Calculated properties

Calculations on K₃Li₂Nb₅O₁₅ in P4/mbm with GGA-PBEsol yield a unit cell volume (50 atoms) of 634.7 Å³. With r2SCAN+rVV10, we obtain for BiLaRb₂Te₄ in P2/m a unit cell volume of 315.4 Å³, a number of formula units Z of 1 and a volume per atom of 39.43 Å³. Calculations on BiNi₂S in I4̄2d with r²SCAN yield a unit cell volume of 288.2 Å³, a number of atoms in the cell of 16 and a volume per atom of 18.01 Å³. Calculations on As₃Cl₂KO₄ in P1 with r2SCANh yield a unit cell volume of 215.4 Å³ and a number of atoms in the cell of 10. Calculations on Al₂Ir₄Si₂Sr in P4/mmm with GGA-PBEsol yield a unit cell volume (Z = 1) of 140.0 Å³. Calculations on Nb2Co2GaSb in I-42d with r²SCAN yield a unit cell volume of 392.6 Å³ and a number of atoms in the cell of 24. With r²SCAN, we obtain for S₄Y₃ in P6₃/m a unit cell volume of 399.6 Å³ and a number of formula units Z of 2. With r²SCAN, we obtain for In₃Se₄Tl in I422 a unit cell volume of 457.3 Å³ and a number of atoms in the cell of 16.